Calculated properties

Q: What does PBEsol, with the gap widened to HSE06's give for trigonal CdAs2O6 (space group P-31m, no. 162)?
A: The electronic permittivity with the gap widened to HSE06's is 3.6 and the static permittivity with the gap widened to HSE06's is 10.8.

Q: What does PBEsol, with the gap widened to HSE06's give for tetragonal Zn4TeSe2S (space group I-42m, no. 121)?
A: The electronic permittivity with the gap widened to HSE06's is 6.3 and the static permittivity with the gap widened to HSE06's is 9.7.

Q: What does PBEsol, with the gap widened to HSE06's give for tetragonal HfAg4Te4 (space group I-42m, no. 121)?
A: The electronic permittivity with the gap widened to HSE06's is 7.5 and the static permittivity with the gap widened to HSE06's is 8.6.

Q: What does PBEsol, with the gap widened to HSE06's give for monoclinic Al2Cu2TeSe3 (space group C2, no. 5)?
A: The electronic permittivity with the gap widened to HSE06's is 7.0 and the static permittivity with the gap widened to HSE06's is 8.9.

Q: What does PBEsol, with the gap widened to HSE06's give for Rb2Sn2S3 (space group I213)?
A: The electronic permittivity with the gap widened to HSE06's is 4.9 and the static permittivity with the gap widened to HSE06's is 9.4.